Computed values

We ran r2SCAN on TiOF2 [P-6m2, #187] and found that its unit cell volume is 181.7 Å³ and its number of atoms in the cell is 12. When Ag4Pd2InSb [Immm, #71] is calculated with PBEsol, the unit cell volume is 280.0 Å³, the number of formula units Z is 2 and the volume per atom is 17.50 Å³. When Cd16Zn16OTe31 [Cmm2, #35] is calculated with HSEsol, the unit cell volume is 3854 Å³ and the number of atoms in the cell is 128. We ran rev-vdW-DF2 on C2GeSi [R3m] and found that its unit cell volume (hexagonal axes, 24 atoms) is 291.4 Å³. When CaCoC [P4/nmm, #129] is calculated with SevenNet-0 (machine-learned potential), the unit cell volume (6 atoms) is 98.66 Å³ and the volume per atom is 16.44 Å³. When Nb2In7C [P-3m1, #164] is calculated with PBEsol, the unit cell volume is 212.3 Å³ and the number of atoms in the cell is 10. When SnTiNb2S8 [C2, #5] is calculated with r2SCAN+D3(BJ), the unit cell volume is 496.5 Å³, the number of atoms in the cell is 24 and the volume per atom is 20.69 Å³. We ran r2SCAN on LiLuP4O12 [C2/c] and found that its unit cell volume is 867.6 Å³ and its number of atoms in the cell is 72. When Kr [Im-3m, #229] is calculated with MACE-MPA-0+D3(BJ) (machine-learned potential), the unit cell volume (2 atoms) is 92.95 Å³. We ran r2SCAN on Hf3WN6 [Pna21] and found that its unit cell volume is 521.6 Å³ and its number of atoms in the cell is 40. We ran r2SCAN on BeCu2TiTe4 [I-4, #82] and found that its unit cell volume (Z = 2) is 416.2 Å³. When Sn3TiS7Te [P3m1, #156] is calculated with r2SCAN+D3(BJ), the unit cell volume (12 atoms) is 277.9 Å³ and the volume per atom is 23.16 Å³. When Gd2ThFe9 [R3m, #160] is calculated with PBEsol, the unit cell volume (hexagonal axes, 36 atoms) is 523.4 Å³. When GaNbO4 [C2/m] is calculated with PET-MAD-S 1.6 (machine-learned potential), the unit cell volume is 299.1 Å³, the number of formula units Z is 4 and the volume per atom is 12.46 Å³. When Pb3TeO4I2 [Amm2, #38] is calculated with r2SCAN, the unit cell volume is 455.0 Å³, the number of formula units Z is 2 and the volume per atom is 22.75 Å³. When ordered CaSnSe0.5S1.5 [I4/mmm, #139] is calculated with B3PW91, the unit cell volume (16 atoms) is 397.4 Å³.